First-principles data

compound; symmetry; functional; result
intermetallic Fe₅Co₅PtNi; Imm2, No. 44; EAM (force field); unit cell volume (24 atoms) 272.9 Å³
intermetallic NiAg₂Cu₄; R3m, No. 160; r2SCAN meta-GGA; "unit-cell volume (hexagonal axes) 275.3 Å³; number of atoms in the cell 21; volume per atom 13.11 Å³"
indium gallium nitride (In₂GaN₃); Cm, No. 8; PET-MAD-S 1.6+D3(BJ) (machine-learned potential); "volume of the conventional unit cell 334.5 Å³; number of atoms in the cell 24"
cubic PbTiO3; Pm-3m; PET-OMAD-S (machine-learned potential); volume of the conventional unit cell (Z = 1) 60.23 Å³